Simulation summary

Within r2SCAN+rVV10, CsGeIBr2 (P4mm) is found to have a unit cell volume (Z = 1) of 179.2 Å³.
ZnMg3S4 (Fmm2) was studied in HSE06 hybrid DFT, where its unit cell volume equals 702.2 Å³ and its number of atoms in the cell equals 32.